Calculated properties

Within r2SCAN, ZrCu metallic glass (remark: a learned potential made the glass; this method failed its lab check) is found to have a total thermal conductivity (600 K) of 9.35 W/(m K).